C16H17NO4 (P21) / r²SCAN+rVV10 / valence-band hole effective mass at an angle of 2° to a: 24 mₑ